First-principles data

With DFT-r2SCAN, we obtain for the Rh-Pt compound Rh$_{5}$Pt (P4/mmm, #123) a free-carrier plasma energy without interband screening of 8.75 eV, a lowest bare plasma energy over all polarisations of 8.29 eV, a lowest-energy plasmon of 8.79 eV, a −ε′/ε″ (633 nm) of 1.2, a solar absorptance α$_{s}$ (opaque) of 16 % and a visible light transmittance of a 10 nm film of 11 %.
With r2SCAN shifted to the HSE06 gap, we obtain for K$_{2}$Li(SCN)$_{3}$ (Pna2$_{1}$, #33) a static refractive index n(0) of 1.76, an optical dielectric constant of 3.08, a RI at 589 nm of 1.80, a birefringence in the long-wavelength limit of 0.044, a birefringence Δn at 589 nm of 0.049 and an Abbe number V$_{d}$ of 27.